Calculated properties

Calculations on SnC (space group P63mc, hexagonal) with DFT (PBEsol) yield a conventional cell volume (Z = 4) of 126.8 Å³.
With vdW-DF3-opt1, we obtain for Al3GaN4 (space group Amm2, orthorhombic) a conventional cell volume (16 atoms) of 172.4 Å³.
Calculations on anti-rutile Ti2N with SCAN yield a conventional cell volume (Z = 2) of 73.79 Å³ and a volume per atom of 12.30 Å³.
With TM, we obtain for PbGa2MgN4 (space group I-42m, tetragonal) a conventional cell volume (16 atoms) of 210.1 Å³.
With DFT (PBEsol), we obtain for body-centered cubic K a conventional cell volume (2 atoms) of 141.7 Å³ and a volume per atom of 70.87 Å³.
With r2SCAN meta-GGA, we obtain for Nb8Si (space group Immm, orthorhombic) a conventional cell volume of 1264 Å³, a number of atoms in the cell of 72 and a volume per atom of 17.55 Å³.
Calculations on BiInAg (space group Immm, orthorhombic) with r2SCAN meta-GGA yield a conventional cell volume (Z = 4) of 300.1 Å³ and a volume per atom of 25.01 Å³.
Calculations on rhombohedral KIO3 (space group R3m) with r2SCAN meta-GGA yield a conventional cell volume (hexagonal axes) of 268.2 Å³ and a number of atoms in the cell of 15.
With r²SCANh, we obtain for Cs2Hf4O9 (space group C2/m) a conventional cell volume of 1034 Å³ and a number of atoms in the cell of 60.
Calculations on MnNaCsSe3 (space group P21/m, monoclinic) with r²SCAN+rVV10 yield a conventional cell volume (Z = 2) of 343.0 Å³.
Calculations on PbFe5 (space group P2/m, monoclinic) with DFT (PBEsol) yield a conventional cell volume of 77.11 Å³ and a number of formula units Z of 1.
Calculations on AlAu4Cu5 (space group P4/m, tetragonal) with r2SCAN meta-GGA yield a conventional cell volume of 142.1 Å³ and a number of formula units Z of 1.
With AM05, we obtain for RhW3 (space group Pm-3m, cubic) a conventional cell volume of 59.82 Å³ and a number of atoms in the cell of 4.
With r²SCAN+rVV10, we obtain for Cd4HgSe5 (space group R3m, rhombohedral) a conventional cell volume (hexagonal axes) of 855.3 Å³ and a number of formula units Z of 3.
Calculations on SnGe2Te3 (space group P4/mmm, tetragonal) with SevenNet-0 (machine-learned potential) yield a conventional cell volume (12 atoms) of 347.5 Å³ and a volume per atom of 28.96 Å³.
Calculations on CdPb3Se4 (space group R-3m, rhombohedral) with DFT (PBEsol) yield a conventional cell volume (hexagonal axes) of 643.2 Å³, a number of atoms in the cell of 24 and a volume per atom of 26.80 Å³.
Calculations on phenacite-type Ge3N4 with DFT (PBEsol) yield a conventional cell volume (Z = 2) of 173.4 Å³.
With DFT (PBEsol), we obtain for Pb2Au5Ca (space group Immm, orthorhombic) a conventional cell volume (Z = 2) of 361.1 Å³.
Calculations on Ni2TaIn (space group P4/mmm, tetragonal) with r2SCAN meta-GGA yield a conventional cell volume of 59.92 Å³ and a number of formula units Z of 1.
With MACE-MPA-0 (machine-learned potential), we obtain for SnGe3 (space group R3m) a conventional cell volume (hexagonal axes) of 314.2 Å³, a number of formula units Z of 3 and a volume per atom of 26.18 Å³.
With DFT-LDA, we obtain for Pb3SSeTe (space group P3m1, trigonal) a conventional cell volume (Z = 1) of 171.8 Å³ and a volume per atom of 28.63 Å³.
Calculations on CdNa2SiSe3S (space group Cm, monoclinic) with r2SCAN meta-GGA yield a conventional cell volume of 371.4 Å³ and a number of atoms in the cell of 16.
With PET-OMat-S (machine-learned potential), we obtain for K2TaVO6 (space group P4mm) a conventional cell volume of 149.6 Å³ and a number of formula units Z of 1.
Calculations on Zn4Ag3 (space group Immm, orthorhombic) with r2SCAN meta-GGA yield a conventional cell volume of 214.3 Å³ and a number of atoms in the cell of 14.